| compound | space group | case | theory | remark | result | experimental value |
|---|---|---|---|---|---|---|
| ferroelectric LiTaO3 | R3c | - | r2SCAN | - | phonon cutoff frequency 917 cm-1; average phonon frequency 374 cm-1; Debye characteristic temperature from the first moment of the phonon spectrum 717 K; widest phononic band gap 165 cm-1; zero-point energy 69.5 meV/atom; specific heat at constant volume at 298 K 0.399 J/(g K) | Debye temperature 452 K (diffraction, tantalum-rich crystal, X-ray Debye-Waller factor) |
| hexagonal ZnO(10-10)/orthorhombic AlInN₂(010) [wurtzite (10-10)] | - | - | r2SCAN+rVV10 | - | ideal work of separation 3.03 J/m²; shortest nearest-neighbour distance across the interface 1.98 Å; interface dipole barrier 0.32 eV | - |
| AlN(000-1) contacted by Nb | - | - | r2SCAN | - | interfacial energy γ 1.93 J/m² | - |
| Ag₂MgSiSe₄ | I-42m | 300 K | r2SCAN+rVV10 | - | frequency ω at which the normalized cumulative κ_L of 100 nm grains reaches 50% 61 cm-1; frequency ω at which the normalized cumulative κ_L of 100 nm grains reaches 90% 166 cm-1 | - |
| Nb₃Al₂C | P4₁32 | - | r2SCAN | - | root-mean-square displacement of Nb along one axis at 0 K 0.032 Å; root-mean-square displacement of Al along one axis at 0 K 0.048 Å; root-mean-square displacement of C along one axis at 0 K 0.052 Å | - |
| In₃N₂P | I-4m2 | - | vdW-DF-cx | - | average DOS within approximately ±0.2 eV of the Fermi level 0.142 states/eV per atom | - |
| Ca3ZnGe5O14 | P321 | electrons | r2SCAN + spin-orbit coupling | - | Seebeck coefficient at 300 K and a carrier concentration of 1e+18 cm⁻³ -374 μV K⁻¹; Seebeck coefficient at 300 K and a carrier concentration of 1e+19 cm⁻³ -187 μV K⁻¹; Seebeck coefficient at 300 K and a carrier concentration of 1e+20 cm⁻³ -55 μV K⁻¹ | - |
| ScTiN₂ | R-3m | - | r2SCAN | - | mass density 4.85 g/cm³; E_compound − E_competing phases -2 meV/atom; DOS(E_F) 0.33 per eV per atom | - |
| Heusler-type trimanganese silicide | - | - | rSCAN | - | total magnetic moment per atom 0.7 μB per atom | - |
| PtTeSe on WSe2 | - | - | r2SCAN+rVV10 with HSE06 band edges | this method failed a lab check: barrier for holes | valence band offset ΔE_v (positive if lower in PtTeSe) 0.329 eV | - |
| TaMnCoIr | Pmmm | - | r2SCAN | - | electron occupation of the 5d subshell per tantalum atom 4.1; barycentre of the filled part of the Ta 5d band referenced to the Fermi energy -3.65 eV; electron occupation of the 3d subshell per manganese atom 5.5; barycentre of the filled part of the Mn 3d band referenced to the Fermi energy -3.18 eV; electron occupation of the 3d subshell per cobalt atom 7.8; barycentre of the filled part of the Co 3d band referenced to the Fermi energy -2.75 eV | - |
| zirconium titanate(010) surface | P2/c | film 15.4 angstroms in thickness | PBEsol+U | - | surface IP 7.8 eV | - |
| Ir2VSi | P4/mmm | - | r2SCAN | - | resistivity–mean free path product along the worst axis 16.9 ×10⁻¹⁶ Ω m² | - |
| La₅Ir₂Ag₂ | Cmce | - | r2SCAN | - | avg. Bader vol. (La) 24.2 Å³; avg. Bader vol. (Ir) 29.8 Å³; avg. Bader vol. (Ag) 35.3 Å³ | - |
| CsLaIn₂Cl₆ | R3 | - | PBEsol | without LO-TO splitting | highest-frequency Γ mode without LO–TO splitting 238 cm-1 | - |
| rhodium | P6₃/mmc | - | r2SCAN | - | C_abs/V of a small sphere in water (400–700 nm) 6.1 μm²/μm³; C_abs/V of a small sphere in water (700–1350 nm) 1.3 μm²/μm³ | - |
| cuprosklodowskite (CuU₂Si₂O₁₀(OH)₂·6H₂O) | - | - | r2SCAN | - | conduction-band density-of-states effective mass 11 m0; conduction band effective density of states N_c at 300 K 9.2e+20 cm^-3; splitting between the lowest CB and the next like-spin CB 0.20 eV; energy of the opposite-spin conduction band minimum above the CBM 0.23 eV; density of states effective mass of holes 15 m0; effective density of states for holes at T = 300 K 1.5e+21 cm^-3 | - |
| MgZnTeSe | R3m | Se vacancy | r2SCAN+rVV10 with HSE06 band edges | - | N_unpaired (q = +2) 0.00; N_unpaired (q = 0) 0.00; N_unpaired (q = -1) 1 | - |
| Ca₂ZnN | Cmcm | - | r2SCAN | - | R(450 nm) 38 %; R(550 nm) 43 %; R(633 nm) 45 %; R(650 nm) 44 % | - |
| Sm₂ZnAl | Cmmm | - | HSE06 | - | total magnetic moment per atom 2.9 μB per atom | - |
| CaPtAu | Imma | - | r2SCAN | - | average interband dielectric loss factor ε″ over the 800–2500 nm band 45 | - |
| Ag₂VF₆ | P2₁/c | - | r2SCAN+U | - | E_form -2.2 eV per atom | - |
| SrVI₄ | C2/m | - | r2SCAN+U+rVV10 shifted to the HSE06 gap | - | n(0) 1.99; high-frequency dielectric constant 3.95; index of refraction n for 589 nm light 2.05; birefringence in the long-wavelength limit 0.038; birefringence at 589 nm 0.046; Abbe number V_d 24 | - |
| Ba₂HfSnO₆ | Fm-3m | - | r2SCAN | - | E_ST (electron) 0.61 eV; depth of the electron polaron state below the conduction band minimum 2.03 eV | - |
| Ca6P3O | Cmc21 | - | r2SCAN+rVV10 | - | D(E_F) 0.30 per eV per atom | - |
| Cu₂HfGa(11-21) surface | P6₃/mmc | - | r2SCAN | perhaps lowered by a distortion | surface energy 1.9 J/m² | - |
| HfNbTi₂C₄ | Cmmm | - | r2SCAN | - | E_form -1.0 eV per atom | - |
| Nb2P4O15 | P21 | C on O's site, site 2a at 0.48 0.77 0.72 | r2SCAN with HSE06 band edges | further charges may be stable | zero-phonon line for electron capture in charge state +2 2.99 eV; Franck-Condon shift d_FC for capture of an electron by a center of charge +2 1.18 eV; ⟨ħω⟩ (e⁻ capture, initial q = +2) 90 meV; lower bound to the Huang-Rhys S factor for electron capture at a centre in charge state +2 13.1; free-to-bound emission peak (radiative electron capture, initial q = +2) 1.81 eV | - |
| nickel-tantalum-silicon metallic glass (68 at.% Ni, 5 at.% Ta and 27 at.% Si) | - | - | r2SCAN | a learned potential made the glass; this method failed its lab check | total thermal conductivity at 300 K 5.80 W m⁻¹ K⁻¹; electronic part of the thermal conductivity (κ_el) at 300 K 5.03 W m⁻¹ K⁻¹; phononic thermal conductivity k_ph at 300 K 0.77 W m⁻¹ K⁻¹ | - |
| Rb₂NiP₂ | Cmcm | - | r2SCAN+rVV10 | - | calculated VBM–CBM gap 0.7 eV | - |
| TbMnSi₂(170) surface | Cmcm | - | r2SCAN | - | surface energy 1.4 J/m² | - |
| YFCl₂ | P6₃/mmc | constrained to the YFBr₂ lattice | PET-MAD-S 1.6+D3(BJ) (machine-learned potential) | - | lowest ω_opt(Γ) (< 0 if imaginary) 10.62 cm-1 | - |